DFT results

We ran r2SCAN meta-GGA on the orthorhombic In₅Sc₃ (001) surface (Cmmm) and found that its E_surf is 1.01 J/m^2.

When tetragonal Li₂NaBrI₂ (I4/mmm) (2 GPa) is calculated with r²SCAN+D3(BJ), the cell volume per atom is 24.3 A^3/atom.

When a Co-for-Ir substitution (Co_Ir) in monoclinic V₃IrO₉ (C2/c) is calculated with r²SCAN with HSE06 band edges, the unpaired-spin count for q = 0 is 0.00 and the unpaired-spin count for q = -1 is 3.

We ran r2SCAN meta-GGA on tetragonal MnRbTe₂ (I-4m2) and found that its cell volume per atom is 35.5 A^3/atom.

We ran r²SCAN+rVV10 and r²SCAN on monoclinic InYGeS₄ (P2₁) and found that its C46 is 1.2 GPa.

When Zr on the Sr site (Zr_Sr) in triclinic ordered SrZr₀.₇₅Ti₀.₂₅O₃ (P-1) (2i site, fractional coordinates 0.5, 0.98, 0.74, growth regime where this defect forms most readily) is calculated with r²SCAN with HSE06 band edges (remark: further charges may be stable), the E_form at the VBM (q = +2) is -6.63 eV and the E_form at the VBM (q = +1) is -2.83 eV.

When the monoclinic SnAuPd₄ (110) surface (C2/m) (slab thickness = 3.6 Å) is calculated with r2SCAN meta-GGA, the average nearest-neighbor distance is 2.669 Å, the geometric slab thickness excluding atomic radii is 2.227 Å and the minimum distance between any two atoms is 2.663 Å.

We ran r2SCAN meta-GGA on a Hf₂Au contact to AlGaN₂(10-10) and found that its specific interfacial energy is -0.44 J/m^2.

We ran r2SCAN meta-GGA on Ca2Pt2Ag (Immm) (remark: metallic, and in good metals electrons carry most of the heat) and found that its B/G is 2.86, its longitudinal sound velocity is 3.76 km/s, its transverse sound velocity is 1.84 km/s, its average sound speed v_avg is 2.06 km/s, its θ_Debye is 221 K and its κ_L,min is 0.53 W/(m·K).

We ran r²SCAN+rVV10 on a-Ga₈Te₈₀S₁₂ (remark: a learned potential made the glass) and found that its mass density is 5.412 g/cm^3, its Young modulus is 20.207 GPa, its average atomic coordination is 2.397, its average distance between bonded atoms is 2.703 Å and its E_form is -0.024 eV atom⁻¹.

When P3121 GaPO4(0001) on P-3m1 CaMg2Sb2(0001) is calculated with r²SCAN+rVV10 with HSE06 band edges, the VBO (film − the substrate) is -4.65 eV and the CBO (film − the substrate) is 0.89 eV.

When rucklidgeite (PbBi2Te4) (R-3m) is calculated with HSE06+SOC, the Seebeck coefficient S of the undoped material at room temperature is -43 uV/K, the Seebeck coefficient S of the undoped material at 600 K is 27 uV/K and the Seebeck coefficient S of the undoped material at 900 K is 38 uV/K.